LuVO₄(100)/CaMg₂N₂(0001) stack by r2SCAN+rVV10 with HSE06 band edges → valence band lineup (LuVO₄ measured from CaMg₂N₂) -3.64 eV, conduction band lineup (LuVO₄ measured from CaMg₂N₂) -2.52 eV
rhombohedral CuLuTe₃Zn (space group R3m) by r2SCAN+rVV10 → theoretical Eg (direct) 1.48 eV
orthorhombic cobalt(III) sulfide (space group Pbcn) by r2SCAN meta-GGA → elastic modulus c11 303 GPa, elastic modulus c12 64.1 GPa, elastic modulus c13 60.8 GPa, elastic modulus c22 297 GPa, elastic modulus c23 102 GPa, elastic modulus c33 284 GPa
rhombohedral O₁₂P₃TiWZn (space group R3c) by r2SCAN+U → mean Bader atomic volume of zinc 10.3 Å³, mean Bader atomic volume of titanium 7.2 Å³, mean Bader atomic volume of tungsten 12.9 Å³, mean Bader atomic volume of phosphorus 2.8 Å³, mean Bader atomic volume of oxygen 15.3 Å³
B20 MnSi (space group P213) by r2SCAN+DMFT at 600 K with a fixed double counting → spectral weight on magnetic ions normalised to the total at the poorer edge of the DMFT energy gap, assigned 0 if there is no gap or a broad band sets it 0.00 %
YPtGa (space group Pnma) by r2SCAN meta-GGA → percent a-axis strain at 1% volumetric strain 0.50, percentage b-axis strain at 1% volumetric strain 0.24, per cent change in c-axis length for a unit-cell volume change of 1 per cent 0.26
tetragonal GeLa₂Si₃Zn₄ (space group P4̄m2) by r2SCAN meta-GGA → per-atom electron population of the occupied Ge(4s) states 1.6, occupied Ge 4s band center relative to the Fermi level -8.87 eV, per-atom electron population of the occupied Ge(4p) states 3.1, occupied Ge 4p band center relative to the Fermi level -3.72 eV, per-atom electron population of the occupied Si(3p) states 3.5, occupied Si 3p band center relative to the Fermi level -3.46 eV
Sc4Rh5Cu (space group P4/mmm) by r2SCAN meta-GGA → mean Bader atomic volume of scandium 9.9 Å³, mean Bader atomic volume of rhodium 21.1 Å³, mean Bader atomic volume of copper 11.8 Å³
cubic B₆O₁₂SeZn₄ (space group I4̄3m) by r2SCAN meta-GGA → K/G 2.14, P-wave velocity VP 8.40 km/s, shear sound velocity 4.51 km/s, Debye-averaged speed of sound 5.03 km/s, Debye temperature 700 K, minimum lattice thermal conductivity 2.1 W/(m·K)
monoclinic Bi₂CaO₄ (space group C2/c), point defect Ni_Ca, site 8f at 0.21 0.21 0.34, in the growth that favours it most by r2SCAN with HSE06 band edges → energy of formation for net charge +2 with the electron chemical potential at the VBM -1.16 eV, energy of formation for net charge +1 with the electron chemical potential at the VBM -0.64 eV, energy of formation for net charge 0 with the electron chemical potential at the VBM 0.67 eV, energy of formation for net charge -1 with the electron chemical potential at the VBM 4.45 eV, energy of formation for net charge -2 with the electron chemical potential at the VBM 8.62 eV
orthorhombic CCaRu₂Si (space group Cmcm) by r2SCAN meta-GGA → bulk modulus B 168 GPa
cubic AlNi₄Y (space group F4̄3m) by r2SCAN meta-GGA → PDOS(EF) of yttrium 4d orbitals per eV per atom of Y 0.27, PDOS(EF) of nickel 3d orbitals per eV per atom of Ni 0.73, PDOS(EF) of aluminum 3p orbitals per eV per atom of Al 0.41
rhombohedral FeLa₂MgSe₆ (space group R3̄) by DFT-LDA → density of states within about 0.2 eV of the Fermi energy 0.841 states/eV per atom, largest on-site spin moment 0.000 μ_B
hexagonal La₃MnO₆S₃W (space group P6₃/m) by r2SCAN meta-GGA → linear pressure coefficient of Eg 2.9 meV/GPa, theoretical slope of Eg versus the natural logarithm of volume -0.31 eV, theoretical aV (lowest direct gap) -0.31 eV, slope of ln(magnetic moment) vs. ln(volume) 0.35, bulk modulus −V(∂P/∂V) 108 GPa
orthorhombic CaSi₂Sr₂ (space group Immm) by r2SCAN meta-GGA → ρλ product along the least favorable axis 254 ×10⁻¹⁶ Ω m²
orthorhombic Pd₃Sn (space group Pmmn) by r2SCAN meta-GGA → ρλ product along the least favorable axis 15.1 ×10⁻¹⁶ Ω m²
monoclinic CeCs₃Pu₂Te₆ (space group C2/m) by r2SCAN+rVV10 → hull distance 0.0 meV atom⁻¹, cohesive energy 3.97 eV atom⁻¹, crystal density 6.01 g/cm^3, SOC-corrected formation energy -1.520 eV atom⁻¹
orthorhombic PPbRbS₄ (space group P2₁2₁2₁), mobile holes (h⁺) by HSE06 with spin–orbit coupling → Seebeck coefficient α for a doping density of 1e+18/cm³ at 900 K 789 uV/K, Seebeck coefficient α for a doping density of 1e+19/cm³ at 900 K 590 uV/K, Seebeck coefficient α for a doping density of 1e+20/cm³ at 900 K 392 uV/K, Seebeck coefficient α for a doping density of 1e+21/cm³ at 900 K 195 uV/K
2H-tungsten diselenide (space group P6₃/mmc), O_Se-N_Se by HSE06 hybrid DFT (remark: N_Se–O_Se(+1) has its parts in two layers; at or just beyond a band edge in HSE06) → E(+/0) - E_VBM -0.03 eV, E_CBM - E(+/0) 1.47 eV
hexagonal Ba₂IN (space group P6₃/mmc), at 0.5 GPa by HSE06 hybrid DFT → theoretical energy band gap 2.1 eV
tetragonal GePt₂SiSr (space group P4/nmm) by r2SCAN meta-GGA → reflectance at 450 nm 43 %, reflectance at 550 nm 61 %, reflectance at 633 nm 60 %, reflectance at 650 nm 61 %
triclinic C₁₅H₁₂CoN₆O₃ (space group P1̄) by r2SCAN+rVV10 → hull distance 384 meV atom⁻¹, cohesive energy 5.02 eV atom⁻¹, crystal density 1.59 g/cm^3
monoclinic KFe(SO₄)₂·H₂O (space group P2₁/m) by r2SCAN+U → ω_max 3588 cm^-1, highest LO phonon frequency at Γ 3576 cm^-1, phonon band center 635 cm^-1, Debye temperature from the mean lattice vibrational frequency 1218 K, maximum phonon gap 1914 cm^-1, zero-point vibrational energy 118.0 meV atom⁻¹
rhombohedral Ba₂FN (space group R3̄m), (101̄4) surface plane, outermost layer Ba, subsurface NF, from the bulk band edges by r2SCAN meta-GGA → surface EA 0.9 eV
monoclinic C₈H₇N₃O₃ (space group Cc) by HSE06 hybrid DFT → theoretical Eg (direct) 2.75 eV, theoretical band gap with SOC 2.72 eV
tetragonal BCFeNb (space group P4/nmm), on the lattice of HfFeBC by DFT (PBEsol) → total magnetic moment per atom 0.4 μB/atom
zincblende cadmium sulfide (space group F4̄3m), +1% uniaxial strain along [001], other dimensions held by r2SCAN meta-GGA → mean distance to the closest neighbouring atom 2.556 Å, shortest center-to-vertex distance in the Cd coordination polyhedron 2.556 Å, largest Cd–ligand distance in the first coordination shell 2.556 Å
Nb(110) on Sc2O3(110) (bixbyite structure) by r2SCAN+rVV10 (remark: this method failed a lab check: a work of adhesion's change between two substrates) → W_sep 1.71 J/m2, effective work of adhesion min(W_sep, 2γ_metal) 1.71 J/m2, Young contact angle θY 108 degrees
tetragonal NTaZr (space group P4/nmm) by r2SCAN meta-GGA → reflectance at 450 nm 40 %, reflectance at 550 nm 54 %, reflectance at 633 nm 59 %, reflectance at 650 nm 59 %
tetragonal KSe₄TaTl₂ (space group I4̄2m) by GAM → electron effective mass m* 1.39 mₑ
orthorhombic KO₁₀V₄ (space group Cmcm) by SCAN → ΔEf -2.6 eV atom⁻¹
tetragonal BaHfS₄Sr (space group I4mm) by HSE06 hybrid DFT → theoretical Eg (direct) 1.74 eV, theoretical band gap with SOC 1.50 eV, theoretical minimum direct band gap with spin-orbit coupling 1.68 eV